DFT results

According to r²SCAN, Ba8Ca3 intermetallic in C2/m has a crystal binding energy relative to isolated atoms of 2.04 eV per atom and a ρ of 3.10 g/cm³. At the r2SCAN+rVV10 level, CeHICl in P-3m1 shows a crystal binding energy relative to isolated atoms of 4.10 eV per atom, a ρ of 4.96 g/cm³ and a SOC-corrected formation energy of -1.700 eV per atom. According to r²SCAN, cobalt titanium tungsten nitride (CoTi2WN5) in P-1 has a crystal binding energy relative to isolated atoms of 6.04 eV per atom. According to r²SCAN, Mn3Ga intermetallic in I4/mmm has a crystal binding energy relative to isolated atoms of 3.29 eV per atom. According to AFQMC, Zn2SnSiN4 in I-4 has a crystal binding energy relative to isolated atoms of 4.311 eV per atom. According to r²SCAN, La2Y intermetallic in Pnma has a crystal binding energy relative to isolated atoms of 3.98 eV per atom and a ρ of 5.47 g/cm³. At the r²SCAN level, Sr4Ca5Mg2 intermetallic in P2/m shows a crystal binding energy relative to isolated atoms of 1.86 eV per atom and a ρ of 2.04 g/cm³. At the r²SCAN level, K2AgF5 in C2/c shows a crystal binding energy relative to isolated atoms of 3.28 eV per atom and a ρ of 3.30 g/cm³. At the r²SCAN level, Li2MnPaSe4 in I-4m2 shows a crystal binding energy relative to isolated atoms of 4.22 eV per atom, a ρ of 5.72 g/cm³ and a SOC-corrected formation energy of -1.363 eV per atom. At the r²SCAN level, Rb3Pa2PuO9 in P-3m1 shows a crystal binding energy relative to isolated atoms of 6.07 eV per atom, a ρ of 7.44 g/cm³ and a SOC-corrected formation energy of -3.190 eV per atom. At the r²SCAN level, palladium fluoride (Pd2F5) in C2/c shows a crystal binding energy relative to isolated atoms of 3.20 eV per atom and a ρ of 5.53 g/cm³. According to r2SCAN+rVV10, La2Rh intermetallic in P-3m1 has a crystal binding energy relative to isolated atoms of 5.28 eV per atom and a ρ of 6.40 g/cm³. At the r²SCAN level, Sr8AgIn2 intermetallic in C2/m shows a crystal binding energy relative to isolated atoms of 2.27 eV per atom and a ρ of 3.85 g/cm³. At the r2SCAN+rVV10 level, AlTa4Te4Se4 in F-43m shows a crystal binding energy relative to isolated atoms of 5.16 eV per atom, a ρ of 8.06 g/cm³ and a SOC-corrected formation energy of -0.698 eV per atom.